compound  space group  system  theory  adsorption energy of whole NH3 in r2SCAN [eV]
Ti5Se4  #87  (1 1 0)-oriented surface  r2SCAN meta-GGA  -0.99
NbMn2P12  #15  (1 0 -1)-oriented surface  r2SCAN meta-GGA  -1.03
TiOF  P21/c  (011) surface  r2SCAN meta-GGA  -1.21